rhombohedral InGaO₃ [R3̄], Mg substitutional on Ga, at the chemical potential limit most favorable to the defect
functional: r2SCAN with HSE06 band edges
remark: further charges may be stable
formation energy for EF in the middle of the band gap: 1.49 eV

alpha-divanadium pentoxide [Pmmn], Ti substitutional on vanadium, at the chemical potential limit most favorable to the defect
functional: r2SCAN+rVV10 with HSE06 band edges
formation energy for EF in the middle of the band gap: 1.80 eV

monoclinic bismuth scandium oxide [C2/c], Pb substitutional on Bi, at the chemical potential limit most favorable to the defect
functional: r2SCAN with HSE06 band edges
formation energy for EF in the middle of the band gap: 0.23 eV

rhombohedral Zn₂TeSe [R3m], Se-on-Zn antisite, 3a site, fractional coordinates 0, 0, 0, growth limit where the defect forms most readily
functional: r2SCAN+rVV10 with HSE06 band edges
formation energy for EF in the middle of the band gap: 2.55 eV

cubic GeSi₇ [P4̄3m], vacant Ge site, at the chemical potential limit most favorable to the defect
functional: r2SCAN with HSE06 band edges
formation energy for EF in the middle of the band gap: 4.23 eV

monoclinic Ga₃AlN₄ [Pm], H interstitial defect, at the chemical potential limit most favorable to the defect
functional: r2SCAN with HSE06 band edges
formation energy for EF in the middle of the band gap: 2.03 eV

BaCaO2 [Pnma], Ca on Ba's site, in the growth that favours it most
functional: r2SCAN with HSE06 band edges
formation energy for EF in the middle of the band gap: 0.86 eV

monoclinic YSbSe₃ [P2₁/m], Sb-on-Y antisite, at the chemical potential limit most favorable to the defect
functional: r2SCAN+rVV10 with HSE06 band edges
remark: further charges may be stable
formation energy for EF in the middle of the band gap: 0.01 eV

orthorhombic Sr₃CaO₄ [Cmmm], Li substitutional on Sr, 2a site, fractional coordinates 0, 0, 0, growth limit where the defect forms most readily
functional: r2SCAN with HSE06 band edges
remark: further charges may be stable
formation energy for EF in the middle of the band gap: 0.12 eV

rhombohedral Sr₇Hf(BO₃)₆ [R3̄], N substitutional on O, 18f site at (0.04, 0.16, 0.38), most favorable growth conditions for the defect
functional: r2SCAN with HSE06 band edges
formation energy for EF in the middle of the band gap: 1.75 eV

cubic SnTe₃O₈ [Ia3̄], vacant O site, Wyckoff position 16c at (0.17, 0.17, 0.17), growth conditions giving the defect its lowest formation energy
functional: r2SCAN with HSE06 band edges
remark: further charges may be stable
formation energy for EF in the middle of the band gap: 0.80 eV

orthorhombic barium metavanadate [C222], vacant O site, position 8l, fractional coordinates 0.17, 0.0, 0.7, optimal growth conditions for incorporating the defect
functional: r2SCAN with HSE06 band edges
remark: further charges may be stable
formation energy for EF in the middle of the band gap: -0.38 eV

tetragonal La₂Pd₂O₅ [P4₂/m], Zr substitutional on La, at the chemical potential limit most favorable to the defect
functional: r2SCAN with HSE06 band edges
remark: further charges may be stable
formation energy for EF in the middle of the band gap: 1.66 eV

monoclinic CdGeAsP [Cc], O substitutional on P, at the chemical potential limit most favorable to the defect
functional: r2SCAN with HSE06 band edges
formation energy for EF in the middle of the band gap: 2.12 eV

Cu2ZnIn2S5 [Cm], Li on Zn's site, in the growth that favours it most
functional: r2SCAN with HSE06 band edges
formation energy for EF in the middle of the band gap: 0.07 eV

monoclinic GaAl₂Sb₃ [Cc], C substitutional on Sb, 4a site, fractional coordinates 0.12, 0.25, 0.88, growth limit where the defect forms most readily
functional: r2SCAN+rVV10 with HSE06 band edges
formation energy for EF in the middle of the band gap: 1.48 eV

trigonal RbNaZn₂P₂ [P3̄m1], Al substitutional on Zn, at the chemical potential limit most favorable to the defect
functional: r2SCAN with HSE06 band edges
formation energy for EF in the middle of the band gap: 0.63 eV

monoclinic Cu₂MgSiSe₃S [Cm], F substitutional on S, at the chemical potential limit most favorable to the defect
functional: r2SCAN with HSE06 band edges
formation energy for EF in the middle of the band gap: 2.22 eV

Li2In2SiSe6 [Cc], Cr on Li's site, site 4a at 0 0.1 0, in the growth that favours it most
functional: r2SCAN+rVV10 with HSE06 band edges
formation energy for EF in the middle of the band gap: 0.97 eV

Bi12SnO20 [I23], interstitial H, in the growth that favours it most
functional: r2SCAN with HSE06 band edges
formation energy for EF in the middle of the band gap: 0.16 eV

orthorhombic lanthanum scandium oxide, vacant La site, at the chemical potential limit most favorable to the defect
functional: r2SCAN with HSE06 band edges
formation energy for EF in the middle of the band gap: -0.10 eV

orthorhombic Ba₂Ga₆O₁₁ [Pnnm], vacant Ba site, 4g position, fractional coordinates 0.03, 0.15, 0, growth environment where the defect forms most readily
functional: r2SCAN with HSE06 band edges
remark: further charges may be stable
formation energy for EF in the middle of the band gap: 2.00 eV

wurtzite magnesium telluride [P6₃mc], Sc substitutional on Mg, at the chemical potential limit most favorable to the defect
functional: r2SCAN+rVV10 with HSE06 band edges
formation energy for EF in the middle of the band gap: 0.62 eV

3R-MoTe2 [R3m], interstitial Te, in the growth that favours it most
functional: r2SCAN+rVV10 with HSE06 band edges
remark: further charges may be stable
formation energy for EF in the middle of the band gap: 3.77 eV